First-principles data

* InRbSb2 [P42/ncm, No. 138]: r2SCAN+rVV10 net moment 0.00 μB/formula unit
* CsGaH4 [F-43m]: r2SCAN magnetic moment per formula unit 0.00 μB